crystal & space group & method & logarithmic volume derivative of the magnetic moment & bulk modulus under hydrostatic loading [GPa] \\
\hline
trigonal BaSrNi2P2 & P-3m1, trigonal & r²SCAN & 3.81 & 78.8 \\
tetragonal Ti3S & P42/n, tetragonal & r²SCAN & 13.1 & 149 \\
tetragonal Sc2FeAg & P4/mmm, tetragonal & r²SCAN & 1.91 & 75.9 \\
hexagonal KCoH3 & P63/mmc, hexagonal & r²SCAN & 0.17 & 30.6 \\
tetragonal YV2Al4 & I4/mmm, tetragonal & r²SCAN & 1.73 & 102 \\
tetragonal Mn2Co & I4/mmm, tetragonal & r²SCAN & 0.66 & 121 \\
CeAl2Ge2 & P-3m1 & r²SCAN & 0.40 & 70.9 \\
La3PdSi2 & Pnma & r²SCAN & -0.10 & 55.2 \\
CoIr5 & P-62m & r²SCAN & 1.16 & 338 \\
tetragonal Ti5Fe4In & P4/mmm, tetragonal & r²SCAN & 3.16 & 103 \\
trigonal MnFeSi & P3m1, trigonal & r²SCAN & 5.82 & 178 \\
monoclinic Ba3TaO6 & C2/m, monoclinic & r²SCAN & 0.30 & 88.5 \\